DFT results

Crystal & Symmetry & Functional & Result \\
\hline
La$_7$Ga$_{16}$HfO$_{36}$ & P1 & r²SCAN & density ρ 6.11 g/cm3; E$_{hull}$ (compound itself excluded from the hull) 80 meV/atom; cohesive energy (E$_{coh}$) 5.62 eV per atom \\
3R-AgGaO$_2$ & - & r²SCAN & effective mass of electrons 0.35 m₀ \\
tetragonal Ga$_2$AsP(112) [zincblende (110)]/tetragonal AlGaAs$_2$(100) [zincblende (110)], fit 4 & - & r²SCAN+rVV10 & interfacial separation energy per unit area 1.94 J m⁻²; d$_{min}$ across the interface 2.38 angstrom; interface dipole energy 0.11 eV \\
VMnRh$_2$ & P4/mmm & r²SCAN & interband ε$_2$ at 0.5 eV 52; interband ε$_2$ at 0.75 eV 37; interband ε$_2$ at 1 eV 29; interband ε$_2$ at 1.25 eV 36; interband ε$_2$ at 1.5 eV 40; interband ε$_2$ at 2 eV 33 \\